r2SCAN, harmonic run on TiN finished: ratio of the lowest phonon gap's upper edge to its lower (1 if there is no gap) by r2SCAN = 1.68, zero-point energy by r2SCAN = 73.2 meV per atom, vibrational entropy at 298 K by r2SCAN = 30.4 J/(mol K), harmonic heat capacity at 298 K by r2SCAN = 36.6 J/(mol K); vs experiment: standard entropy 7.24 cal/(mol K) (NaCl type, 298 K), heat capacity 37.1 J/(mol K) (298.15 K)
r2SCAN+rVV10, harmonic run on VLiO2F2 [I41md] finished: ratio of the lowest phonon gap's upper edge to its lower (1 if there is no gap) by r2SCAN = 1.18, zero-point energy by r2SCAN = 71.3 meV per atom, vibrational entropy at 298 K by r2SCAN = 99.0 J/(mol K), harmonic heat capacity at 298 K by r2SCAN = 112.2 J/(mol K)
r2SCAN+D4, harmonic run on NbCuBr6 [R-3] finished: ratio of the lowest phonon gap's upper edge to its lower (1 if there is no gap) by r2SCAN = 1.09, zero-point energy by r2SCAN = 21.3 meV per atom, vibrational entropy at 298 K by r2SCAN = 351.2 J/(mol K)
r2SCAN, harmonic run on NaZnSb [P63/mmc], element: Na finished: ratio of the lowest phonon gap's upper edge to its lower (1 if there is no gap) by r2SCAN = 1.09, zero-point energy by r2SCAN = 21.8 meV per atom, vibrational entropy at 298 K by r2SCAN = 129.6 J/(mol K), mean frequency of Na's vibrations by r2SCAN = 112 cm⁻¹, mean force constant of Na by r2SCAN = 18 N/m, root-mean-square displacement of Na along one axis at 0 K by r2SCAN = 0.0835 Å
r2SCAN+rVV10, harmonic run on Sr3CaO4 [Pm-3m] finished: ratio of the lowest phonon gap's upper edge to its lower (1 if there is no gap) by r2SCAN = 1, zero-point energy by r2SCAN = 43.8 meV per atom, vibrational entropy at 298 K by r2SCAN = 209.6 J/(mol K)
r2SCAN, harmonic run on BiAgRb2 [Cmcm], element: Rb finished: ratio of the lowest phonon gap's upper edge to its lower (1 if there is no gap) by r2SCAN = 1.48, zero-point energy by r2SCAN = 12.1 meV per atom, vibrational entropy at 298 K by r2SCAN = 228.8 J/(mol K), mean frequency of Rb's vibrations by r2SCAN = 61 cm⁻¹, mean force constant of Rb by r2SCAN = 20 N/m, root-mean-square displacement of Rb along one axis at 0 K by r2SCAN = 0.0611 Å
r2SCAN, harmonic run on CuRh2Si [Fm-3m] finished: ratio of the lowest phonon gap's upper edge to its lower (1 if there is no gap) by r2SCAN = 1, zero-point energy by r2SCAN = 37.4 meV per atom, vibrational entropy at 298 K by r2SCAN = 114.8 J/(mol K)
r2SCAN, harmonic run on CuCsS [Cmcm], element: Cu finished: ratio of the lowest phonon gap's upper edge to its lower (1 if there is no gap) by r2SCAN = 1.49, zero-point energy by r2SCAN = 25.4 meV per atom, vibrational entropy at 298 K by r2SCAN = 134.1 J/(mol K), mean frequency of Cu's vibrations by r2SCAN = 145 cm⁻¹, mean force constant of Cu by r2SCAN = 127 N/m, root-mean-square displacement of Cu along one axis at 0 K by r2SCAN = 0.0546 Å
r2SCAN+rVV10, harmonic run on RhRuSb2 [P21/m], element: Sb finished: ratio of the lowest phonon gap's upper edge to its lower (1 if there is no gap) by r2SCAN = 1, zero-point energy by r2SCAN = 29.6 meV per atom, vibrational entropy at 298 K by r2SCAN = 135.2 J/(mol K), mean frequency of Sb's vibrations by r2SCAN = 156 cm⁻¹, mean force constant of Sb by r2SCAN = 193 N/m, root-mean-square displacement of Sb along one axis at 0 K by r2SCAN = 0.032 Å
r2SCAN+rVV10, harmonic run on SrTl2I4 [I4/mmm] finished: ratio of the lowest phonon gap's upper edge to its lower (1 if there is no gap) by r2SCAN = 1, zero-point energy by r2SCAN = 10.8 meV per atom, vibrational entropy at 298 K by r2SCAN = 413.7 J/(mol K)
r2SCAN, harmonic run on CsIBr [I4/mmm] finished: ratio of the lowest phonon gap's upper edge to its lower (1 if there is no gap) by r2SCAN = 1.32, zero-point energy by r2SCAN = 11.5 meV per atom, vibrational entropy at 298 K by r2SCAN = 177.9 J/(mol K)
r2SCAN, harmonic run on TlBAs2 [I-42d] finished: ratio of the lowest phonon gap's upper edge to its lower (1 if there is no gap) by r2SCAN = 2.02, zero-point energy by r2SCAN = 44.9 meV per atom, vibrational entropy at 298 K by r2SCAN = 123.2 J/(mol K), harmonic heat capacity at 298 K by r2SCAN = 86.0 J/(mol K)
r2SCAN, harmonic run on CaF2 [Fm-3m] finished: ratio of the lowest phonon gap's upper edge to its lower (1 if there is no gap) by r2SCAN = 1, zero-point energy by r2SCAN = 48.2 meV per atom, vibrational entropy at 298 K by r2SCAN = 67.8 J/(mol K); vs experiment: standard entropy 68.5 J/(mol K) (298 K)
r2SCAN+rVV10, harmonic run on SrAs3 [C2/m] finished: ratio of the lowest phonon gap's upper edge to its lower (1 if there is no gap) by r2SCAN = 1.19, zero-point energy by r2SCAN = 26.6 meV per atom, vibrational entropy at 298 K by r2SCAN = 151.2 J/(mol K)
r2SCAN+rVV10, harmonic run on Rb2K2MgP2 [R-3m], element: K finished: ratio of the lowest phonon gap's upper edge to its lower (1 if there is no gap) by r2SCAN = 1.55, zero-point energy by r2SCAN = 23.7 meV per atom, vibrational entropy at 298 K by r2SCAN = 301.7 J/(mol K), mean frequency of K's vibrations by r2SCAN = 94 cm⁻¹, mean force constant of K by r2SCAN = 24 N/m, root-mean-square displacement of K along one axis at 0 K by r2SCAN = 0.0754 Å
r2SCAN, harmonic run on LiLaSb [F-43m] finished: ratio of the lowest phonon gap's upper edge to its lower (1 if there is no gap) by r2SCAN = 1.17, zero-point energy by r2SCAN = 32.3 meV per atom, vibrational entropy at 298 K by r2SCAN = 111.3 J/(mol K)